Computed values

Task: estimate the r²SCAN result for TcK2F6 (P-3m1, #164).
Answer: site magnetic moment (max.) 1.72 μB, volume magnetization μ0M 0.00 T and min(E_non-FM) − EFM -1 meV per magnetic atom

Task: estimate the r2SCAN+rVV10 result for CaBa2Sb2 (P-3m1, #164).
Answer: volume 40.6 Å³/atom